Calculated properties

crystal & symmetry & system & functional & remark & formation energy [eV atom⁻¹] \\
\hline
Y$_{6}$Cu$_{2}$ZnAg$_{3}$ & I4mm, tetragonal & - & DFT-HSE06 & - & -0.32 \\
K2Pu3O8(TeO3)2 & P-1 & - & DFT-r2SCAN & - & -2.24 \\
ZnAg6Al & P-6m2 & - & r2SCAN+D3(BJ) & doubtful: it includes the strain energy of another functional's geometry & -0.02 \\
Hf$_{2}$ZnP & P2$_{1}$/m, monoclinic & - & DFT-r2SCAN & - & -0.83 \\
GdNi$_{2}$GeSi & I4mm, tetragonal & - & DFT-r2SCAN & - & -0.77 \\
Bi2Ni2O5 & C2/m & - & r2SCAN+U+rVV10 & - & -1.22 \\
Au₂ZnGeS₂Se₂ & Fmm2, no. 42 & - & MS2 & doubtful: it includes the strain energy of another functional's geometry & -0.11 \\
Sr2C13O2 & P321 & - & optB88-vdW & - & -0.62 \\
HfTiSbAs & P63mc & - & DFT-r2SCAN & - & -0.89 \\
BaCo(CO$_{3}$)F$_{2}$ & P6$_{3}$, hexagonal & - & r2SCAN+U & - & -2.52 \\
Cu$_{2}$Co$_{3}$O$_{5}$ & R3m, rhombohedral & - & r2SCAN+U & - & -1.05 \\
KCu$_{2}$TaSe$_{4}$ & Ama2, orthorhombic & - & r2SCANh & - & -0.91 \\
MgSiS3 & C2/c & - & DFT-PBEsol & - & -0.94 \\
NbMoRhPt & Pmmm & - & DFT-r2SCAN & - & -0.47 \\
C$_{5}$RuSe$_{5}$ & C2/c, monoclinic & - & r2SCAN+rVV10 & - & 1.05 \\
Zr3Ti2Sn3 & P63/mcm & - & DFT-r2SCAN & - & -0.59 \\
PbMgGa$_{2}$N$_{4}$ & I$\bar{4}$2m, tetragonal & - & r2SCANh & - & -0.29 \\
Ba$_{9}$Fe$_{3}$N$_{10}$ & P6$_{3}$/m, hexagonal & - & DFT-r2SCAN & - & -0.71 \\
Y$_{3}$ZnIn$_{3}$Ge$_{2}$ & P$\bar{6}$2m, hexagonal & - & DFT-r2SCAN & - & -0.63 \\
BaSrScNbO$_{6}$ & Cm, monoclinic & - & DFT-PBEsol & - & -3.22 \\
KAuPuSe$_{3}$ & Cmcm, orthorhombic & - & r2SCAN+rVV10 & - & -1.26 \\
BaYGe2 & P21/c & no spin & DFT-r2SCAN & - & -0.79 \\
Zn$_{5}$CdTe$_{5}$Se & Cm, monoclinic & - & BLYP & doubtful: it includes the strain energy of another functional's geometry & -0.54 \\
Sc$_{2}$HfTe$_{4}$ & C2/m, monoclinic & - & r2SCAN+rVV10 & - & -1.24 \\
ErNiGe$_{2}$ & Immm, orthorhombic & - & DFT-r2SCAN & - & -0.73 \\
ordered Hf$_{0.8}$Zr$_{0.2}$Co & P4/mmm, tetragonal & - & MACE-MPA-0 (machine-learned potential) & - & -0.37 \\
K$_{2}$Nd$_{18}$Te$_{21}$ & C2/m, monoclinic & - & r2SCAN+rVV10 & - & -1.68 \\
Ge$_{3}$Se$_{2}$S & Amm2, orthorhombic & - & r2SCAN+rVV10 & - & -0.15 \\
Ca10(O2)(PO4)6 & P1 & - & DFT-r2SCAN & - & -3.08 \\
Hg$_{4}$SrBi$_{2}$ & R$\bar{3}$m, rhombohedral & - & MS-B86bl & doubtful: it includes the strain energy of another functional's geometry & -0.28 \\
VNO$_{5}$ & P4/nmm, tetragonal & - & BEEF-vdW & - & -0.88 \\
Fr$_{3}$(B$_{12}$H$_{12}$)Br & R$\bar{3}$m, rhombohedral & - & DFT-r2SCAN & - & -0.53 \\